Simulation summary

r2SCAN+rVV10 gives CuMnAs(001) on top of TiAlN2(001) [rock salt (100)] an interface separation energy of 2.45 J/m2, a minimum distance across the interface d_min of 2.39 Å and a contact potential difference Φ(CuMnAs) − Φ(TiAlN2) of 2.30 eV.
r2SCAN+rVV10 gives BeO(11-20) on top of CaCN2(11-20) an interface separation energy of 0.770 J/m2, a minimum distance across the interface d_min of 1.81 Å and an interface dipole potential step ΔV of 0.777 eV.
r2SCAN+rVV10 gives P-62m CaP(10-10) on Pnma CaZrO3(001) an interface separation energy of 1.30 J/m2, a minimum distance across the interface d_min of 2.30 Å and an interface dipole potential step ΔV of 0.283 eV.
r2SCAN+rVV10 predicts that TiB(101) on top of Rb2S3(110) (remark: this method failed a lab check: work of separation) has an interface separation energy of 3.48 J/m2.
r2SCAN+rVV10 predicts that CaAg(010) on top of cubic ZrO2(111) (remark: this method failed a lab check: work of separation) has an interface separation energy of 0.87 J/m2.
r2SCAN+rVV10 predicts that Fd-3m NdMg2(111) on I4/mmm WSi2(110) has an interface separation energy of 2.90 J/m2, a minimum distance across the interface d_min of 2.66 Å and a contact potential difference Φ(NdMg2) − Φ(WSi2) of -1.01 eV.
r2SCAN+rVV10 predicts that Ag2BaSnSe4(001) on top of NaF(100) has an interface separation energy of 0.22 J/m2, a minimum distance across the interface d_min of 2.74 Å and an interface dipole potential step ΔV of 0.43 eV.
r2SCAN+rVV10 gives TlBiS2(10-14) on top of YNiSb(110) an interface separation energy of 1.46 J/m2, a minimum distance across the interface d_min of 2.31 Å and an interface dipole potential step ΔV of 0.0886 eV.
r2SCAN+rVV10 predicts that the ScB2(10−11)–RuAl(110) interface has a work of interfacial separation per unit area of 3.70 J/m2, an adhesion energy Wad (capped at twice the metal's surface energy) of 3.70 J/m2, an angle of contact of 68 deg and a vertical distance across the interface of 1.87 Å.
r2SCAN+rVV10 gives Zn(0001) on WO3(001) (monoclinic tungsten trioxide structure) (remark: this method failed its lab check) a work of interfacial separation per unit area of 0.57 J/m2, an adhesion energy Wad (capped at twice the metal's surface energy) of 0.57 J/m2 and an angle of contact of 91 deg.
r2SCAN+rVV10 gives ZrNi3(10-10) on top of XeF2(101) (remark: this method failed a lab check: work of separation) an interface separation energy of 3.68 J/m2.
r2SCAN+rVV10 gives P63/mcm Y5Si3(10-10) on Pbam Ca2SnO4(010) (remark: this method failed a lab check: work of separation) an interface separation energy of 3.80 J/m2.